Calculated properties

Q: What does r²SCAN give for Sr3W2O9 (C2/c, no. 15)?
A: The unit-cell volume (Z = 4) is 724.1 Å³.

Q: What does r2SCAN+rVV10 give for RbAgCdAs4 (I-4m2, no. 119)?
A: The unit cell volume (Z = 2) is 384.0 Å³ and the volume per atom is 27.43 Å³.

Task: estimate the HSEsol result for KYSiS4 (P21, no. 4).
Answer: unit cell volume (Z = 2) 338.2 Å³ and volume per atom 24.16 Å³

Q: What does MACE-MPA-0 (machine-learned potential) give for HfZr2TiO8 (Pmm2, no. 25)?
A: The volume of the conventional unit cell (12 atoms) is 129.7 Å³.

Task: estimate the rSCAN result for PtNi2IrGe2Si2 (Pm).
Answer: volume of the conventional unit cell 112.1 Å³ and number of formula units Z 1

Q: What does r²SCAN give for HfZrP (Pnma)?
A: The volume of the unit cell (Z = 4) is 221.2 Å³.

Task: estimate the r2SCAN+rVV10 result for CsTbCdSe3 (Cmcm, no. 63).
Answer: volume of the unit cell 746.4 Å³ and number of atoms in the cell 24

Task: estimate the r²SCAN result for NiPd14In (Amm2, no. 38).
Answer: cell volume V 480.6 Å³, number of atoms in the cell 32 and volume per atom 15.02 Å³

Task: estimate the LDA result for SnNiPF (P4/mmm, no. 123).
Answer: volume of the conventional unit cell (4 atoms) 63.58 Å³ and volume per atom 15.90 Å³

Task: estimate the PBEsol result for Pd2Si (palladium silicide) (P63/mmc, no. 194).
Answer: unit cell volume (6 atoms) 83.45 Å³

Q: What does r²SCAN give for A15 Ta3Sn?
A: The unit cell volume is 148.2 Å³, the number of formula units Z is 2 and the volume per atom is 18.53 Å³.

Q: What does r2SCAN+rVV10 give for Sr6Y2Al4O15 (C2, no. 5)?
A: The conventional cell volume is 766.8 Å³, the number of formula units Z is 2 and the volume per atom is 14.20 Å³.

Q: What does r2SCAN+SOC give for BaCu4P2 (R-3m, no. 166)?
A: The volume of the conventional unit cell (hexagonal axes, Z = 3) is 348.6 Å³.

Q: What does CHGNet 0.3.0 (machine-learned potential) give for Si2GeO6 (C2, no. 5)?
A: The unit-cell volume is 249.1 Å³ and the number of atoms in the cell is 18.

Task: estimate the r²SCAN result for LuBC2 (Pbam, no. 55).
Answer: conventional cell volume (16 atoms) 154.2 Å³

Task: estimate the SevenNet-l3i5 (machine-learned potential) result for NbAlN2 (P-6, no. 174).
Answer: volume of the conventional unit cell 131.6 Å³ and number of formula units Z 3

Task: estimate the HSE12s result for Sc3Au2Hg (P4/mmm, no. 123).
Answer: unit cell volume (6 atoms) 121.7 Å³

Task: estimate the r²SCAN result for ScPt2Zn2 (P4/mmm, no. 123).
Answer: unit-cell volume 84.03 Å³ and number of formula units Z 1

Task: estimate the r²SCAN result for Eu2RhH7 (C2/c, no. 15).
Answer: volume of the unit cell (80 atoms) 894.4 Å³ and volume per atom 11.18 Å³

Q: What does PBEsol give for HfVS4 (Cmmm, no. 65)?
A: The unit cell volume is 235.5 Å³ and the number of formula units Z is 2.

Task: estimate the r2SCAN+U result for KMnPO4 (potassium manganese phosphate) (R-3, no. 148).
Answer: unit cell volume (hexagonal axes, Z = 6) 614.0 Å³ and volume per atom 14.62 Å³

Task: estimate the MS0 result for TaRuRhGa (F-43m, no. 216).
Answer: cell volume (Z = 4) 233.3 Å³ and volume per atom 14.58 Å³

Task: estimate the PBEsol result for Pt2Ni2AgRu3 (I4mm, no. 107).
Answer: unit cell volume (Z = 2) 214.7 Å³

Q: What does r²SCAN give for Bi4O7 (P-1, no. 2)?
A: The unit cell volume (22 atoms) is 344.1 Å³ and the volume per atom is 15.64 Å³.

Q: What does PET-MAD-S 1.6 (machine-learned potential) give for Rb2LiRhBr6 (P-3m1, no. 164)?
A: The cell volume V (10 atoms) is 299.5 Å³.

Task: estimate the PBE+D3(BJ) result for rock-salt CsCl (Fm-3m).
Answer: unit cell volume 337.7 Å³ and number of atoms in the cell 8

Task: estimate the GFN1-xTB (tight binding) result for In4P3Sb (I-42m).
Answer: conventional cell volume 450.1 Å³ and number of atoms in the cell 16

Task: estimate the r²SCAN result for BePbSb2 (I-42d, no. 122).
Answer: volume of the unit cell (Z = 4) 469.5 Å³

Q: What does r2SCAN+D3(BJ) give for W2As2Se (R-3m, no. 166)?
A: The cell volume (hexagonal axes) is 264.8 Å³, the number of atoms in the cell is 15 and the volume per atom is 17.65 Å³.

Task: estimate the r²SCAN result for RbKLa2Ti4O12 (Amm2, no. 38).
Answer: conventional cell volume 484.4 Å³, number of formula units Z 2 and volume per atom 12.11 Å³

Task: estimate the LDA result for Rb3K3Te2F2 (Fmmm, no. 69).
Answer: unit cell volume 1155 Å³ and number of atoms in the cell 40

Task: estimate the SevenNet-0 (machine-learned potential) result for L10 TiRh.
Answer: unit cell volume (2 atoms) 30.11 Å³ and volume per atom 15.05 Å³